At the r2SCAN level, LaAlSn (space group I41md) shows a real part of the dielectric function at 633 nm of 2.6 and an imaginary relative permittivity (2nk) at 633 nm of 13.
According to r2SCAN, Ir₃ThB₂ (space group P6/mmm) has a real part of the dielectric function at 633 nm of 5.9 and an imaginary relative permittivity (2nk) at 633 nm of 16.
At the r2SCAN level, AuGeSi (space group Amm2) shows a real part of the dielectric function at 633 nm of 11 and an imaginary relative permittivity (2nk) at 633 nm of 12.
According to r2SCAN, Sn₃AlPt₄Ca₂ (space group P-4m2) has a real part of the dielectric function at 633 nm of -9.6 and an imaginary relative permittivity (2nk) at 633 nm of 9.3.
At the r2SCAN level, PtCuSb (space group Cmce) shows a real part of the dielectric function at 633 nm of -9.9 and an imaginary relative permittivity (2nk) at 633 nm of 18.
According to r2SCAN, Cu₂Pd₆Ge (space group C2/m) has a real part of the dielectric function at 633 nm of -13 and an imaginary relative permittivity (2nk) at 633 nm of 20.
According to r2SCAN, ScCuAuGa (space group F-43m) has a real part of the dielectric function at 633 nm of -14 and an imaginary relative permittivity (2nk) at 633 nm of 25.
At the r2SCAN level, LaRuPtGe2 (space group P4/nmm) shows a real part of the dielectric function at 633 nm of -0.32 and an imaginary relative permittivity (2nk) at 633 nm of 19.
According to r2SCAN, Pt₄Co₅ (space group I4/mmm) has a real part of the dielectric function at 633 nm of -15 and an imaginary relative permittivity (2nk) at 633 nm of 27.
At the r2SCAN level, Zn₂Rh₄Y₂B (space group I4/mmm) shows a real part of the dielectric function at 633 nm of 0.78 and an imaginary relative permittivity (2nk) at 633 nm of 20.
According to r2SCAN, Mg3NiSi3 (space group C2/m) has a real part of the dielectric function at 633 nm of 8.0 and an imaginary relative permittivity (2nk) at 633 nm of 16.
At the r2SCAN level, Au₃Sr₂ (space group Immm) shows a real part of the dielectric function at 633 nm of -7.5 and an imaginary relative permittivity (2nk) at 633 nm of 12.
According to r2SCAN, Sc2Ni2Be (space group C2/c) has a real part of the dielectric function at 633 nm of -3.4 and an imaginary relative permittivity (2nk) at 633 nm of 16.
At the r2SCAN level, WMnPt2 (space group P4/mmm) shows a real part of the dielectric function at 633 nm of 1.1 and an imaginary relative permittivity (2nk) at 633 nm of 29.
According to r2SCAN, ScEuAs (space group I4/mmm) has a real part of the dielectric function at 633 nm of 7.5 and an imaginary relative permittivity (2nk) at 633 nm of 7.3.
At the r2SCAN level, GaZn₂Y₃ (space group P4/mmm) shows a real part of the dielectric function at 633 nm of 1.1 and an imaginary relative permittivity (2nk) at 633 nm of 20.
At the r2SCAN level, AlZnCa₂ (space group P4/mmm) shows a real part of the dielectric function at 633 nm of -3.1 and an imaginary relative permittivity (2nk) at 633 nm of 13.
According to r²SCAN+rVV10, beta-Sb₂Te₃ has a real part of the dielectric function at 633 nm of -21 and an imaginary relative permittivity (2nk) at 633 nm of 36.
According to r2SCAN, Pt₃Pd₆Ca₂Sr (space group R-3m) has a real part of the dielectric function at 633 nm of -7.7 and an imaginary relative permittivity (2nk) at 633 nm of 21.
According to r2SCAN, Al₄Pd₂YBa (space group Amm2) has a real part of the dielectric function at 633 nm of 0.19 and an imaginary relative permittivity (2nk) at 633 nm of 17.
At the r2SCAN level, RuMo (space group Cmmm) shows a real part of the dielectric function at 633 nm of 5.3 and an imaginary relative permittivity (2nk) at 633 nm of 47.
At the r2SCAN level, ZrP₂ (space group P4/nmm) shows a real part of the dielectric function at 633 nm of 14 and an imaginary relative permittivity (2nk) at 633 nm of 22.
At the r²SCAN+rVV10 level, PdCdBr₅ (space group C2/c) shows a real part of the dielectric function at 633 nm of 4.5 and an imaginary relative permittivity (2nk) at 633 nm of 4.7.
According to r2SCAN, GaZnSr (space group C2/m) has a real part of the dielectric function at 633 nm of 2.0 and an imaginary relative permittivity (2nk) at 633 nm of 24.
At the r2SCAN level, In12GaBi3 (space group P4/mmm) shows a real part of the dielectric function at 633 nm of -29 and an imaginary relative permittivity (2nk) at 633 nm of 21.
According to r2SCAN, In₃Au₂Ti₃ (space group P-62m) has a real part of the dielectric function at 633 nm of 1.3 and an imaginary relative permittivity (2nk) at 633 nm of 21.
According to r²SCAN+rVV10, Ba2AgZn3Sb4 (space group P-4m2) has a real part of the dielectric function at 633 nm of 9.2 and an imaginary relative permittivity (2nk) at 633 nm of 11.
According to r2SCAN, Y6RuCu5 (space group Cmmm) has a real part of the dielectric function at 633 nm of -1.8 and an imaginary relative permittivity (2nk) at 633 nm of 11.
According to r2SCAN, SnZn₂Rh₄Hf (space group P4/mmm) has a real part of the dielectric function at 633 nm of 14 and an imaginary relative permittivity (2nk) at 633 nm of 21.
According to r2SCAN, TiCrN (space group P4/nmm) has a real part of the dielectric function at 633 nm of 9.9 and an imaginary relative permittivity (2nk) at 633 nm of 22.
At the r2SCAN level, ScCo4Ga3 (space group P4/mmm) shows a real part of the dielectric function at 633 nm of 8.0 and an imaginary relative permittivity (2nk) at 633 nm of 20.
According to r2SCAN, Ir₃Rh₂S₈ (space group C2/m) has a real part of the dielectric function at 633 nm of 8.7 and an imaginary relative permittivity (2nk) at 633 nm of 13.